Computed values

Calculations on Rh2BiSb (P-6m2) with r2SCAN+rVV10 yield a unit cell volume (Z = 1) of 79.36 Å³. With hybrid DFT (HSE06), we obtain for Mg6CdAl (P4/mmm, tetragonal) a unit cell volume of 171.5 Å³, a number of atoms in the cell of 8 and a volume per atom of 21.44 Å³. With rVV10, we obtain for Gd4GaSbS9 (Aea2, orthorhombic) a unit cell volume of 2750 Å³ and a number of formula units Z of 8. With hybrid DFT (HSE06), we obtain for wurtzite-stannite Cu2HgGeS4 a unit cell volume of 323.4 Å³ and a number of atoms in the cell of 16. Calculations on SnGe7S2Se4Te2 (I4mm, tetragonal) with PET-OMat-S (machine-learned potential) yield a volume of the unit cell of 788.0 Å³, a number of formula units Z of 2 and a volume per atom of 24.62 Å³. Calculations on ThHfO4 (I4_1/a, tetragonal) with DFT (r2SCAN) yield a unit cell volume (24 atoms) of 322.8 Å³. Calculations on 2H-MoSe2 with r2SCAN+D4 yield a unit-cell volume (6 atoms) of 127.6 Å³. With MACE-MPA-0 (machine-learned potential), we obtain for Hf3CP2 (Immm, orthorhombic) a unit-cell volume of 190.8 Å³, a number of formula units Z of 2 and a volume per atom of 15.90 Å³.